First-principles data

- InRbO (space group C2/m, monoclinic): optB86b-vdW net magnetic moment 0.00 μB/formula unit
- Sn4ZrAl2O13 (space group P2/m, monoclinic): DFT-HSE06 net moment per formula unit 0.00 μB
- Nb6Ca5NaO19 (space group P21, monoclinic): DFT-r2SCAN net moment 0.00 μB/formula unit
- GaInCs2Se4 (space group C2, monoclinic): DFT-r2SCAN magnetic moment 0.00 μB per formula unit
- palmierite-type Nb2Ba3O8 (space group R-3m, rhombohedral): DFT-r2SCAN net moment per formula unit 0.00 μB
- Pd4Mn (space group I4/m, tetragonal): DFT-HSE06 (remark: not the ground state) magnetic moment per formula unit 5.50 μB
- Ag2Li3 (space group P4/mmm, tetragonal): DFT-r2SCAN net magnetic moment 0.00 μB/formula unit
- FeNb2Ta2 (space group I4/mmm, tetragonal): DFT-HSE06 (remark: another spin order may be lower) total magnetic moment 0.91 μB/formula unit
- rutile zinc difluoride: r2SCAN+rVV10 total magnetic moment 0.00 μB per formula unit
- CuSr2Ba (space group Pnna, orthorhombic): DFT-r2SCAN net magnetic moment 0.2 μB/formula unit
- Sn4Co6Pd (space group P3m1, trigonal): DFT-PBEsol (remark: another spin order may be lower) total spin moment 5.96 μB/formula unit
- Hg5Ba (space group P6/mmm, hexagonal): DFT-PBEsol magnetic moment per formula unit 0.00 μB
- Sc3AsSe3 (space group I4132, cubic): r2SCAN+rVV10 total spin moment 0.00 μB per formula unit
- zinc-blende GaN (space group F-43m): DFT-r2SCAN net moment 0.00 μB/formula unit
- Ga2Ni5Sr7O20 (space group C2, monoclinic): r2SCAN+U total magnetic moment 0.00 μB per formula unit
- ZrP2S6 (space group C2/m, monoclinic): r2SCAN+rVV10 magnetic moment 0.00 μB per formula unit
- IrCs4S4 (space group C2/m, monoclinic): DFT-r2SCAN (remark: not the ground state) net magnetic moment 3.00 μB per formula unit
- Al4GaMn5 (space group P4/mmm, tetragonal): DFT-PBEsol (remark: another spin order may be lower) net moment 9.15 μB/formula unit
- terbium oxysulfide (Tb2O2S) (space group P-3m1, trigonal): HISS (remark: other calculations of this phase find no net moment) total magnetic moment 12.0 μB per formula unit
- Mn2Co4GaSi (space group R-3m): DFT-r2SCAN net magnetic moment 9.09 μB/formula unit
- monocalcium aluminate (CaAl2O4) (space group P21, monoclinic): DFT-r2SCAN net magnetic moment 0.00 μB/formula unit
- CuAgO2 (space group P63/mmc, hexagonal): r2SCAN+U net moment per formula unit 0.00 μB
- HfFeAl (space group Cmcm): DFT-r2SCAN total magnetic moment 0.00 μB per formula unit
- InScDy2O (space group P4/mmm, tetragonal): DFT-PBEsol (remark: another spin order may be lower) net moment 8.96 μB/formula unit
- MoZrNb2O8 (space group Pmm2, orthorhombic): DFT-PBEsol (remark: doubtful) magnetic moment 0.00 μB per formula unit
- ReNCl (space group P4/nmm, tetragonal): DFT-PBEsol net magnetic moment 0.39 μB per formula unit
- CaZrGeO5 (space group P-1): DFT-r2SCAN magnetic moment per formula unit 0.00 μB
- Ti6IrCu (space group P21/m): DFT-r2SCAN (remark: the magnetic order is undecided) net moment 0.00 μB/formula unit
- SrAg2GeSe4 (space group I222): r2SCAN+rVV10 total magnetic moment 0.00 μB per formula unit
- ScSe5 (space group Cmcm, orthorhombic): DFT (LDA) total spin moment 0.00 μB/formula unit
- Föppl-structure lithium peroxide: DFT-r2SCAN magnetic moment 0.00 μB per formula unit
- La4RhCu3 (space group Pmm2): DFT-r2SCAN total spin moment 0.44 μB per formula unit